First-principles data

Sc₃Fe₂Ga₆ in Pnma, No. 62 by r2SCAN -> E above hull 31 meV/atom, cohesive energy 3.98 eV/atom, electronic DOS g(E_F) 0.45 per eV per atom, unrenormalised electronic heat capacity coefficient 11.6 mJ/(mol K²), crystallographic density D_x 6.21 g/cm3